Compound  Space group  Theory  Longitudinal wave speed c$_{L}$ in a polycrystal [km s⁻¹]  Transverse wave speed c$_{T}$ in a polycrystalline solid [km s⁻¹]  θ$_{D}$^el [K]
TlNa$_{2}$KBrCl$_{3}$  Pm  DFT-PBEsol  3.142  1.701  187.5